Computed values

Compound & Symmetry & System & Theory & Remark & Result \\
\hline
As1 C2 Ga1 V4 & No. 187 & - & DFT (r2SCAN) & - & real permittivity ε′ at 633 nm 6.2; imaginary part of the dielectric constant at a wavelength of 633 nm 19 \\
2H-VSe$_{2}$ & - & - & rev-vdW-DF2 & - & atomic volume 20.1 Å³ per atom \\
Al2 Co1 & No. 227 & - & DFT (r2SCAN) & - & modulus of rigidity (G) 85 GPa; Young's modulus E 212 GPa \\
Ba1 In2 O4 & No. 227 & - & r2SCAN + spin-orbit coupling & - & valence-band spin splitting 0.00 meV; linear spin-splitting coefficient for holes 0.00 eV Å; conduction-band spin splitting Δ$_{c}$ 0.00 meV; conduction-band spin-splitting coefficient α 0.00 eV Å \\
Co1 N3 Np1 Rb1 & No. 2 & - & hybrid DFT (HSE06) & - & calculated lowest direct bandgap 1.04 eV \\
Nd1 S6 Tb3 & No. 11 & - & DFT (r2SCAN) & - & average electron effective mass 0.74 m₀ \\
Cu1 Er4 Na3 O32 Pd24 & No. 44 & - & DFT (PBEsol) & - & atomic volume 11.7 Å³ per atom \\
delafossite ScCuO$_{2}$ & No. 166 & Al substituting for Cu (Al$_{Cu}$), 1/7 substitution & vdW-DF & doubtful: it includes the strain energy of another functional's geometry & energy of substitution -0.95 eV \\
Mn1 O3 Sc1 & No. 14 & - & hybrid DFT (HSE06) & - & electronic contribution to the dielectric constant 5.01; refractive index n 2.24; optical anisotropy Δn 0.190; reflectance in the transparent region below the gap 0.146; electronic polarisability 7.20 Å³ per formula unit \\
Ca1 Ga1 In2 Sn1 & No. 63 & - & DFT (r2SCAN) & - & real permittivity ε′ at 633 nm -26; imaginary part of the dielectric constant at a wavelength of 633 nm 23 \\
inverse perovskite Sr$_{3}$GeO & No. 62 & N substituting for Ge (N$_{Ge}$) & r2SCAN+rVV10 with HSE06 band edges & - & ZPL energy for electron capture by the +1 charge state 0.37 eV; relaxation energy for electron capture in charge state +1 0.34 eV; average phonon energy for electron capture in charge state +1 26 meV; lower limit on the Huang–Rhys factor for electron capture by a center of charge +1 13.1; classical ΔE$_{b}$ for nonradiative electron capture at charge +1 0.00 eV \\
Ti4AgIn3 & I4/mmm & - & DFT (r2SCAN) & - & real permittivity ε′ at 633 nm 1.2; imaginary part of the dielectric constant at a wavelength of 633 nm 19 \\